First-principles data

* trigonal K2BaO2 [P-3m1]: r2SCAN+rVV10 unit-cell volume (Z = 1) 103.8 Å³
* hexagonal U2Ni3Si [P6_3/mmc]: r2SCAN volume of the unit cell (Z = 2) 176.9 Å³
* monoclinic C4N5S3 [P2_1/c]: r2SCAN+rVV10 cell volume (48 atoms) 632.6 Å³
* rhombohedral Hf2ZrV3Al3 [R-3m]: r2SCAN unit cell volume (hexagonal axes, Z = 6) 928.3 Å³, volume per atom 17.19 Å³
* trigonal Y2PI2 [P-3m1]: vdW-DF3-opt2 cell volume (5 atoms) 150.6 Å³, volume per atom 30.12 Å³
* tetragonal CaSi2 [I4_1/amd]: PBEsol unit cell volume 240.2 Å³, number of formula units Z 4
* rhombohedral Fe4Co3 [R3]: PBE unit cell volume (hexagonal axes) 240.3 Å³, number of formula units Z 3, volume per atom 11.44 Å³
* monoclinic CdZn2SSe2 [Cm]: r2SCAN+D3(BJ)-ATM unit cell volume (Z = 2) 277.9 Å³